[r2SCAN meta-GGA] Ta5Ni2Ge3 in C2/m, No. 12: density = 13.32 g/cm³, energy above competing phases = 90 meV/atom, cohesive energy = 6.40 eV/atom, states at Fermi level = 0.56 per eV per atom
[G₀W₀@r2SCAN (with r2SCAN's spin-orbit coupling added)] Ba2BiInSe5 in Cmc21: calculated least direct gap by G0W0 with spin-orbit coupling = 2.23 eV, calculated excess of the least direct gap over the band gap by G0W0 with spin-orbit coupling = 0.26 eV
[DFT-LDA] Li3PSeS3 in Cm, No. 8, substitutional Br impurity at the Se site (Br(Se)), site fraction 1/8: net spin moment of the cell = 1 μB, largest spin moment on one atom = 0.197 μB
[DFT (PBE)] VCoAs in Pnma, No. 62: formation energy = -0.42 eV/atom